{"compound": "TaTi2Nb12", "space_group": "I4/m", "method": "r2SCAN", "volume of the conventional unit cell [Å³]": 536.4, "number of atoms in the cell": 30}